| crystal | space group | theory | remark | result |
|---|---|---|---|---|
| MgSnPAs | Cc, monoclinic | DFT-r2SCAN | - | conventional cell volume 419.8 Å³; number of atoms in the cell 16 |
| Fe2Pd3Au | P4/mmm, tetragonal | DFT-PBEsol | - | conventional cell volume 84.41 Å³; number of formula units Z 1 |
| Mg3ZnS2Se2 | I4/mmm, tetragonal | DFT-PBE | - | conventional cell volume 304.6 Å³; number of atoms in the cell 16 |
| LiBiO2 | R-3m, rhombohedral | DFT-PBE | - | conventional cell volume (hexagonal axes, Z = 3) 165.6 Å³ |
| Sc6SnTe4S | C2/m, monoclinic | DFT-r2SCAN | - | conventional cell volume (Z = 2) 580.9 Å³ |
| WV3O8 | P2/m, monoclinic | PET-OMat-S (machine-learned potential) | doubtful: it relaxed to a cell whose proportions differ from the given one's by over 8% | conventional cell volume 130.8 Å³; number of formula units Z 1 |
| Sc2Sb | P4/nmm, tetragonal | HSEsol | - | conventional cell volume 134.4 Å³; number of atoms in the cell 6 |
| TlPbPrBr6 | P-31c, trigonal | r2SCAN+rVV10 | - | conventional cell volume (18 atoms) 689.2 Å³ |